{"compound": "Be2 Hf1", "space_group": "P63/mmc, no. 194", "method": "PBEsol with the coupling to phonons", "Sommerfeld coefficient [mJ/(mol K²)]": 1.89}
{"compound": "H1 Pd3 Sc1", "space_group": "Pm-3m, no. 221", "method": "PBEsol with the coupling to phonons", "Sommerfeld coefficient [mJ/(mol K²)]": 1.01}
{"compound": "CaPdH", "space_group": "P4/mmm", "method": "PBEsol with the coupling to phonons", "Sommerfeld coefficient [mJ/(mol K²)]": 2.85}
{"compound": "Zr6TcPb2", "space_group": "P-62m", "method": "PBEsol with the coupling to phonons", "Sommerfeld coefficient [mJ/(mol K²)]": 38.52}
{"compound": "H11 Mg4 Rh2", "space_group": "P4mm, no. 99", "method": "PBEsol with the coupling to phonons", "Sommerfeld coefficient [mJ/(mol K²)]": 8.23}
{"compound": "As2 Be2 K1 Ni4", "space_group": "P4/mmm, no. 123", "method": "PBEsol with the coupling to phonons", "Sommerfeld coefficient [mJ/(mol K²)]": 12.51}
{"compound": "Au1 H1 Li3", "space_group": "Pm-3m, no. 221", "method": "PBEsol with the coupling to phonons", "Sommerfeld coefficient [mJ/(mol K²)]": 4.21}
{"compound": "Tc3 Ti1", "space_group": "Fm-3m, no. 225", "method": "PBEsol with the coupling to phonons", "Sommerfeld coefficient [mJ/(mol K²)]": 13.17}
{"compound": "Ba2 Be1 Si3", "space_group": "Imm2, no. 44", "method": "PBEsol with the coupling to phonons", "Sommerfeld coefficient [mJ/(mol K²)]": 7.29}
{"compound": "Be2 Na1 P2", "space_group": "P-3m1, no. 164", "method": "PBEsol with the coupling to phonons", "Sommerfeld coefficient [mJ/(mol K²)]": 6.06}
{"compound": "Ag1 Ba1 Bi1 In2", "space_group": "I4mm, no. 107", "method": "PBEsol with the coupling to phonons", "Sommerfeld coefficient [mJ/(mol K²)]": 6.70}
{"compound": "Ga1 Hf2 Ta5", "space_group": "P4/mmm, no. 123", "method": "PBEsol with the coupling to phonons", "Sommerfeld coefficient [mJ/(mol K²)]": 42.66}
{"compound": "Ba1 Ga2 Ge2", "space_group": "I4/mmm, no. 139", "method": "PBEsol with the coupling to phonons", "Sommerfeld coefficient [mJ/(mol K²)]": 4.97}
{"compound": "C4 Ti3 W1", "space_group": "R-3m, no. 166", "method": "PBEsol with the coupling to phonons", "Sommerfeld coefficient [mJ/(mol K²)]": 7.71}
{"compound": "Ba1 Ra5", "space_group": "Cmmm, no. 65", "method": "PBEsol with the coupling to phonons", "Sommerfeld coefficient [mJ/(mol K²)]": 18.50}
{"compound": "In2 Pt1", "space_group": "Fm-3m, no. 225", "method": "PBEsol with the coupling to phonons", "Sommerfeld coefficient [mJ/(mol K²)]": 3.57}
{"compound": "Au2 Be1 Ga1 Pb1", "space_group": "P4/nmm, no. 129", "method": "PBEsol with the coupling to phonons", "Sommerfeld coefficient [mJ/(mol K²)]": 11.04}
{"compound": "Os2TiAl", "space_group": "Fm-3m", "method": "PBEsol with the coupling to phonons", "Sommerfeld coefficient [mJ/(mol K²)]": 8.28}
{"compound": "Li1 Se3 Sn2", "space_group": "Immm, no. 71", "method": "PBEsol with the coupling to phonons", "Sommerfeld coefficient [mJ/(mol K²)]": 12.95}
{"compound": "In1 P3", "space_group": "R-3m, no. 166", "method": "PBEsol with the coupling to phonons", "Sommerfeld coefficient [mJ/(mol K²)]": 1.98}
{"compound": "H6 Pt1 Rh1 Sr2", "space_group": "Fm-3m, no. 225", "method": "PBEsol with the coupling to phonons", "Sommerfeld coefficient [mJ/(mol K²)]": 3.87}
{"compound": "LaRhSiH", "space_group": "P4/nmm", "method": "PBEsol with the coupling to phonons", "Sommerfeld coefficient [mJ/(mol K²)]": 5.77}
{"compound": "Cu2 In1 Zr1", "space_group": "Fm-3m, no. 225", "method": "PBEsol with the coupling to phonons", "Sommerfeld coefficient [mJ/(mol K²)]": 4.17}
{"compound": "BaPdIn", "space_group": "P213", "method": "PBEsol with the coupling to phonons", "Sommerfeld coefficient [mJ/(mol K²)]": 5.27}